Task: estimate the RPBE result for TaCoSi (space group Pnma) (remark: −1.79 eV on another face).
Answer: adsorption energy of N by RPBE -1.04 eV